First-principles data

crystal  symmetry  system  method  remark  result
triclinic Bi4 O11 Ta2  P1̄  -  HSE06  -  computed VBM–CBM gap 4.10 eV
monoclinic Te3 Zr2  C2/c  -  HSE06  -  computed VBM–CBM gap 0.00 eV
NiPd2Si3  P21/c  -  r2SCAN  -  ΔHf -0.47 eV per atom
orthorhombic Ir1 Nb1 Ta2  Ama2  -  r2SCAN  -  resistivity × MFP, worst axis 17.7 ×10⁻¹⁶ Ω m²
monoclinic ordered In₀.₆Ga₀.₄P₀.₈Sb₀.₂  Cm  -  N12  -  harmonic mean of the directional hole effective masses 0.142 m0; mixing energy relative to In₅P₄Sb and Ga₅P₄Sb in the Cm structure 1.061 meV per atom
monoclinic C₁₂H₁₄CuN₄O₅  C2  -  r2SCAN+rVV10  -  compression modulus 30 GPa
Au5GaSn  P4/mmm  -  r2SCAN  -  Au 5d PDOS at EF (states/eV/Au atom) 0.10; Ga 4s PDOS at EF (states/eV/Ga atom) 0.099; Ga 4p PDOS at EF (states/eV/Ga atom) 0.42; Sn 5s PDOS at EF (states/eV/Sn atom) 0.12; Sn 5p PDOS at EF (states/eV/Sn atom) 0.46
tetragonal Cu2 In1 La1 Sn1  P4/nmm  -  r2SCAN  -  resistivity × MFP, worst axis 21.6 ×10⁻¹⁶ Ω m²
half-Heusler LaPdBi  -  -  r2SCAN+rVV10 shifted to the HSE06 gap  -  absorption coefficient at 589 nm from direct transitions 53 per μm; limiting efficiency of a 0.5-micrometre-thick solar cell based on the direct absorption spectrum 9.4 %
orthorhombic ordered Ga₀.₅Al₀.₅P₀.₅As₀.₅  Pmm2  pressure: 6 GPa  evGW0@r2SCAN  -  computed minimum vertical band gap 2.123 eV
rhombohedral ordered CdS₀.₂₅Se₀.₇₅  R3m  -  PBEsol  without LO-TO splitting  highest-frequency Γ mode without LO–TO splitting 272 1/cm
film of Si(110) on Lu₂WO₆(001)  -  -  r2SCAN+rVV10  -  work of separation (WoS) 2.03 J m-2; shortest nearest-neighbor distance across the interface 1.67 Å; interface dipole Δ 1.44 eV
trigonal Hf1 N3 Ti1 V1  P3m1  -0.8% equibiaxial strain in (0001)  r2SCAN  -  lowest optical phonon frequency at Γ (imaginary shown as negative) 137.8 1/cm
monoclinic ordered Zr₀.₇₅Ti₀.₂₅N  C2/m  O dopant on a N site (ON) (next to 2 Ti and 4 Zr), 12.5% O substitution  HSE06  -  near-Fermi-level density of states (DOS, window half-width ≈ 0.4 eV) 0.281 states/eV per atom
hexagonal Sn1 Sr1 Zn1  P6₃/mmc  -  PBEsol with spin–orbit coupling  -  critical temperature for superconductivity with Coulomb parameter μ* = 0.10 0.00 K; critical temperature for superconductivity with Coulomb parameter μ* = 0.16 0.00 K
tetragonal ordered Ga₀.₈Al₀.₂Sb  I4̄  -  PBEsol  -  polycrystalline shear wave velocity 2.415 km/s; Debye temperature ΘD from the average sound velocity 261.0 K
monoclinic Al1 Ge2 Hf3 La1 O18 Sr5  Cm  -  r2SCAN  -  ΔHf -3.25 eV per atom
orthorhombic Co2 Hf6 Pt1  Immm  -  r2SCAN  -  unscreened plasma frequency 1.69 eV; rms band velocity at the Fermi level 1.85 ×10⁵ m/s; bulk resistivity × electron mean free path 34.9 ×10⁻¹⁶ Ω m²; minimum plasma frequency 1.62 eV; Drude plasma energy (maximum over directions) 1.77 eV; ρλ along the most favorable axis 31.5 ×10⁻¹⁶ Ω m²
ZnSn2F6  C2/m  -  r2SCAN+rVV10  -  electron effective mass 0.80 m0
GaAs(110) on top of CuGaSe₂(110)  -  -  r2SCAN+rVV10  -  hole barrier from GaAs into CuGaSe₂ -0.06 eV
orthorhombic ordered PbZr₀.₄Ti₀.₆O₃  Pmm2  hole transport  r2SCAN with spin–orbit coupling  -  Seebeck coefficient S at T = 600 K and doping concentration 1e+18 cm⁻³ 576 μV/K; Seebeck coefficient S at T = 600 K and doping concentration 1e+19 cm⁻³ 379 μV/K; Seebeck coefficient S at T = 600 K and doping concentration 1e+20 cm⁻³ 188 μV/K; Seebeck coefficient S at T = 600 K and doping concentration 1e+21 cm⁻³ 72 μV/K
monoclinic Br1 Ca1 H1 O1  C2/m  -  r2SCAN+rVV10  -  electron effective mass 0.37 m0
triclinic O18 Pa5 Sr5  P1̄  -  r2SCAN  -  unscreened plasma frequency 0.50 eV; rms band velocity at the Fermi level 0.76 ×10⁵ m/s; bulk resistivity × electron mean free path 163 ×10⁻¹⁶ Ω m²; minimum plasma frequency 0.27 eV; Drude plasma energy (maximum over directions) 0.74 eV; ρλ along the most favorable axis 83.2 ×10⁻¹⁶ Ω m²
tetragonal In2 Rh4 Y1 Zn1(001)  P4/mmm  terminated by a half-occupied layer of ZnIn over 2 Rh  r2SCAN  -  direction-averaged surface stress (tensile positive) 1.3 N/m
rhombohedral Co7 Gd2  R3̄m  -  r2SCAN  -  interband ε2 at 3 eV 15; interband ε2 at 5 eV 7.1
monoclinic N6 Pu3 U1 Y2  C2/m  -  r2SCAN  -  electron density-of-states effective mass 4.5 m0; effective density of states at the conduction band edge at 300 K 2.4e+20 cm⁻³; spacing of the two lowest conduction bands in the spin channel of the CBM 0.01 eV; mh 12 m0; hole DOS effective mass 8.6 m0; effective density of states at the valence band edge at 300 K 6.3e+20 cm⁻³
rhombohedral Ag7 Ca3 Pd2  R3̄m  -  r2SCAN  -  lightness (L*) 80; CIE a* 8; b* 7; CIE 1976 a,b chroma 11
Y3Fe2B2N3  I4/mmm  -  r2SCAN  -  magnetic moment at the Fe site 1.91 Bohr magnetons; magnetic moment at the B site -0.05 Bohr magnetons
orthorhombic Ga5 Ir6 Ti1  Immm  -  r2SCAN  -  minimum Ir–Ga interatomic distance 2.61 Å; minimum Ti–Ir interatomic distance 2.66 Å
orthorhombic Ca3 N3 V1  Cmcm  -  r2SCAN  -  electron occupation of the 3d subshell per vanadium atom 3.5; V 3d-band center vs. VBM (occupied states) -2.33 eV; electron occupation of the 2p subshell per nitrogen atom 4.5; N 2p-band center vs. VBM (occupied states) -2.67 eV
P-421c Pd4Se(110) on Fm-3m PoO2(110)  -  -  r2SCAN+rVV10  -  shortest nearest-neighbor distance across the interface 2.20 Å; interface dipole Δ 1.00 eV
InGaAs₂(112) [zincblende (110)] on top of Ge(110), coincidence cell 3  -  -  r2SCAN+rVV10 with HSE06 band edges  -  hole barrier from InGaAs₂ into Ge -0.452 eV; electron barrier from Ge into InGaAs₂ -0.564 eV